First-principles data

We ran r²SCAN+rVV10 on ruthenium(VI) oxide (#71) and found that its cell volume is 945.6 Å³ and its number of formula units Z is 20.

We ran r2SCAN meta-GGA on Gd4C2NF (R3m) and found that its cell volume (hexagonal axes, 24 atoms) is 420.2 Å³ and its volume per atom is 17.51 Å³.

We ran rev-vdW-DF2 on Hf2SnS5Se (P3m1) and found that its cell volume (Z = 1) is 205.1 Å³ and its volume per atom is 22.78 Å³.

When sodium metaplumbate (#12) is calculated with r2SCAN meta-GGA, the cell volume is 312.0 Å³, the number of atoms in the cell is 24 and the volume per atom is 13.00 Å³.

When La₂Fe₁₇ (#166) is calculated with DFT (PBEsol), the cell volume (hexagonal axes, 57 atoms) is 736.0 Å³.

We ran DFT (PBE) on Al₆ScInN₈ (#166) and found that its cell volume (hexagonal axes) is 450.7 Å³, its number of formula units Z is 3 and its volume per atom is 9.390 Å³.

When Ag₃Br₂Cl₂ (#2) is calculated with MACE-MPA-0 (machine-learned potential), the cell volume (7 atoms) is 188.9 Å³.

We ran r2SCAN meta-GGA on BaPt₄Sn₁₂ (#204) and found that its cell volume is 859.9 Å³ and its number of formula units Z is 2.